First-principles data

tetragonal LaOF (P4/nmm), cobalt substitutional on lanthanum | DD-RSH-CAM (remark: further charges may be stable) | (+1/0) defect level above the top of the valence band: 1.59 eV | (+1/0) defect level below the bottom of the conduction band: 6.47 eV | (0/-1) defect level above the top of the valence band: 4.05 eV | (0/-1) defect level below the bottom of the conduction band: 4.01 eV | (-1/-2) defect level above the top of the valence band: 5.47 eV | (-1/-2) defect level below the bottom of the conduction band: 2.59 eV
La2Sc3P4As (Imm2), (010) in-plane biaxial strain of +2.4% | CHGNet 0.3.0 (machine-learned potential) | softest optical mode frequency at q = 0 (negative if unstable): 45.65 1/cm
BaIn2Te4 (P4/nbm), temperature: 600 K | r2SCAN+rVV10 | lattice thermal conductivity κ_L in the a direction: 0.66 W m⁻¹ K⁻¹ | κ_L along b: 0.66 W m⁻¹ K⁻¹ | κ_L along c: 1.1 W m⁻¹ K⁻¹
La3Mg2 (I4/mmm) | r²SCAN | bulk modulus B: 30 GPa